Compound	Symmetry	System	Functional	Remark	Result	expt.
V2CTe2	R-3m	-	r2SCAN+rVV10	-	plasma energy ħω_p 2.28 eV; root-mean-square Fermi velocity 3.28 ×10⁵ m/s; figure of merit ρ_0λ 33.6 ×10⁻¹⁶ Ω m²; lowest free-carrier plasma energy 0.73 eV; largest principal plasma frequency 2.74 eV; figure of merit ρλ along the optimal transport axis 23.1 ×10⁻¹⁶ Ω m²	-
WFeRu2	P4/mmm	-	r²SCAN	-	maximum ρλ over the transport axes 11.3 ×10⁻¹⁶ Ω m²	-
Rb5OBr	C2/c	-	r2SCAN+rVV10	-	plasma energy ħω_p 1.54 eV; root-mean-square Fermi velocity 3.70 ×10⁵ m/s; figure of merit ρ_0λ 80.9 ×10⁻¹⁶ Ω m²; lowest free-carrier plasma energy 1.23 eV; largest principal plasma frequency 1.98 eV; figure of merit ρλ along the optimal transport axis 50.9 ×10⁻¹⁶ Ω m²	-
ScFe2Cl8	Cm	-	r2SCAN+U+rVV10	-	paramagnetic Curie–Weiss temperature -2.4 K	-
V3O7	I4/mmm	-	HSE06	-	maximum absolute local magnetic moment on V (atomic-sphere integration) 0.73 μ_B; maximum absolute local magnetic moment on O (atomic-sphere integration) 0.10 μ_B	-
CaSrF4	R-3m	-	r²SCAN	-	u_rms of Sr along c at 298 K 0.083 angstrom; 298 K rms displacement ⟨u_⊥c²⟩^(1/2) of strontium atoms 0.079 angstrom; u_rms of Ca along c at 298 K 0.080 angstrom; 298 K rms displacement ⟨u_⊥c²⟩^(1/2) of calcium atoms 0.089 angstrom; u_rms of F along c at 298 K 0.098 angstrom; 298 K rms displacement ⟨u_⊥c²⟩^(1/2) of fluorine atoms 0.101 angstrom	-
In4Ca9	I4/m	-	PBEsol	-	mean atomic volume 31.8 Å3/atom	-
PtMgO3 (001)	P2_1/c	-	r²SCAN	-	specific surface energy 1.63 J/m^2	-
rock-salt nickel monoxide	-	-	r2SCAN+U shifted to the HSE06 gap	-	RI (long-wavelength limit) 2.19; optical dielectric constant 4.78; refractive index at 589 nm 2.25; ν_d 25; direct absorption edge (α = 1 μm⁻¹) 4.99 eV; calculated absorption onset relative to the band gap 0.51 eV	refractive index 2.37 (293 K), electronic permittivity 5.7 (298 K)
V2FeO4	Fd-3m	-	BEEF-vdW	-	unit cell dimension a 8.469 angstrom	a = 8.49 Å (H1_1 (spinel type), diffraction)
KAg2SbBr8	P-1	-	r2SCAN+rVV10	-	mean atomic volume 30.7 Å3/atom	-
SnBe2SiP4	I-4	+1% biaxial strain parallel to (001)	r²SCAN	without LO-TO splitting	highest Γ-point phonon frequency 587 cm⁻¹	-
FeNb2S6	Cm	Cm order with 56% unlike pairs	mTASK	-	near-Fermi-level density of states (DOS, window half-width ≈ 0.4 eV) 0.185 states/eV per atom; spin polarization P close to the Fermi level 40.12 %; maximum site-projected spin moment 2.156 μ_B	-
AuPdSc	I4mm	-	r²SCAN	-	average partial charge on scandium by Bader partitioning 1.67 e; average partial charge on palladium by Bader partitioning -0.75 e; average partial charge on gold by Bader partitioning -0.92 e	-
AlGa2Rh2NiHf3	Amm2	-	r²SCAN	-	size of the Al NMR quadrupolar coupling C_Q 3.78 MHz; highest nuclear quadrupole resonance frequency of aluminum 1.01 MHz	-
Ca3Pt7Al2	C2/m	neutral Pt-on-Ca antisite (20-fold site), 36-atom cell	r²SCAN	-	mean outward NN displacement Δr around the defect -0.057 angstrom; largest displacement of a host atom 0.329 angstrom	-
Sc5MgNi4	P4/mmm	-	r²SCAN	-	3d orbital population per Sc atom (occupied states) 2.0; E_F-referenced center of mass of the occupied Sc 3d partial DOS -2.02 eV; 3d orbital population per Ni atom (occupied states) 8.9; E_F-referenced center of mass of the occupied Ni 3d partial DOS -2.15 eV	-
AgY3	Immm	-	r²SCAN	-	Ag-site V_zz -5.74 ×10²¹ V/m²; Ag quadrupolar asymmetry parameter η_Q 0.30	-
Ru4SrSb12	Im-3	-	SCAN+rVV10	-	near-Fermi-level density of states (DOS, window half-width ≈ 0.4 eV) 0.627 states/eV per atom	-
zinc-blende GeSi	F-43m	F on Ge's site	r2SCAN with HSE06 band edges	-	(+/0) donor level above the valence band 0.27 eV; (+/0) donor level below the conduction band 0.83 eV; (0/-) acceptor level above the valence band 0.56 eV; (0/-) acceptor level below the conduction band 0.53 eV	-
Au5Zn4In	P4/mmm	-	r²SCAN	-	interband imaginary permittivity ε″ at 0.5 eV 100; interband imaginary permittivity ε″ at 0.75 eV 38; interband imaginary permittivity ε″ at 1 eV 21; interband imaginary permittivity ε″ at 1.25 eV 20; interband imaginary permittivity ε″ at 1.5 eV 24; interband imaginary permittivity ε″ at 2 eV 20	-
Ac3YRb4O8	R-3m	-	r²SCAN	-	electron density-of-states effective mass 0.43 m₀; effective DOS N_c (T = 300 K) 7e+18 cm⁻³; energy separation between the two lowest conduction bands 0.09 eV; hole effective mass 1.5 m₀; valence band DOS mass 2.5 m₀; valence-band effective DOS at room temperature 9.7e+19 cm⁻³	-
V4GaTe8	F-43m	-	r2SCAN+rVV10	-	d(log moment)/d(log volume) 0.53; inverse volume compressibility 50.5 GPa	-
Al2InScN4	P2/m	-	PBEsol	doubtful	hole effective mass m_h* harmonically averaged over directions 0.551 m₀	-
K2RbH3	Immm	-	r²SCAN	-	Rb-site V_zz 1.72 ×10²¹ V/m²; Rb quadrupolar asymmetry parameter η_Q 0.45; size of the Rb NMR quadrupolar coupling C_Q 5.55 MHz; highest nuclear quadrupole resonance frequency of rubidium 2.87 MHz; K-site V_zz -0.39 ×10²¹ V/m²; K quadrupolar asymmetry parameter η_Q 0.95	-
Zn4BeS3Te2 (11-20)	R3m	film 5.9 angstroms in thickness	r²SCAN	-	E_vac − E_CBM 3.64 eV	-
CdInNO	Pmc21	on the lattice of ZnInNO	r²SCAN	without LO-TO splitting	highest Γ-point phonon frequency 689 cm⁻¹	-
SnTiO3	P2_1/m	O vacancy, 2e site (0.81, 0.25, 0.33)	r2SCAN+rVV10 with HSE06 band edges	-	(2+/+) double donor level above the valence band 1.42 eV; (2+/+) double donor level below the conduction band 1.67 eV; (+/0) donor level above the valence band 1.83 eV; (+/0) donor level below the conduction band 1.25 eV; (0/-) acceptor level above the valence band 2.16 eV; (0/-) acceptor level below the conduction band 0.93 eV	-
Tl3KRb2Cl6	C2/m	-	r2SCAN+rVV10 shifted to the HSE06 gap	-	direct absorption edge (α = 1 μm⁻¹) 4.76 eV; calculated absorption onset relative to the band gap 0.15 eV; direct absorption edge (α = 10 μm⁻¹) 5.30 eV; α at 589 nm (direct transitions only) 0.00 per μm; ideal solar cell efficiency for a 0.5 μm thick absorber with direct absorption only 0.0 %	-
TiSe5	Cmcm	at 300 K	r2SCAN+rVV10	-	median group velocity v_g of the heat carriers in the direction of maximum thermal conductivity 1.7 km s⁻¹; κ-weighted median phonon lifetime for transport along the most conductive direction 8.2 ps	-
GaZnPdRh	P4mm	-	r²SCAN	-	real dielectric function ε_1(633 nm) -2.6; ε_2 at 633 nm 13	-
ilmenite-type manganese metagermanate	R-3	vacancy-mediated O self-diffusion, ion charge: -2, path: the easiest	HSE06 on a learned potential's paths	-	migration energy barrier 0.71 eV	-